La6SbAs2S3 (C2/m) | r2SCAN+rVV10 | C11: 167 GPa | C12: 26.5 GPa | C13: 28.9 GPa | C22: 130 GPa | C23: 70.8 GPa | C33: 124 GPa
GdO8V2Y (I-4m2), at 600 kelvin | r2SCAN | lattice contribution to the thermal conductivity along a within one grain of size 100 nm: 3.0 W/(m K) | lattice thermal conductivity along the b axis within a single 100 nm grain: 3.0 W/(m K) | lattice contribution to the thermal conductivity along c within one grain of size 100 nm: 3.8 W/(m K)
Al2O3 (Pbcn), conduction electrons | HSE06 + SOC | peak τ-scaled power factor σS²/τ at 300 K: 2.5 ×10¹⁰ W/(m K² s) | peak τ-scaled power factor σS²/τ at 600 K: 7.1 ×10¹⁰ W/(m K² s) | peak τ-scaled power factor σS²/τ at 900 K: 13 ×10¹⁰ W/(m K² s)
Sc5HfPd6 (Immm) | r2SCAN | N_3d(E_F) of Sc in states/(eV·Sc atom): 0.77 | N_5d(E_F) of Hf in states/(eV·Hf atom): 0.87 | N_4d(E_F) of Pd in states/(eV·Pd atom): 0.21